Simulation summary

CoPd<sub>2</sub>Ni in R3m by EAM (force field) -> volume of the conventional unit cell (hexagonal axes, 12 atoms) 158.1 Å³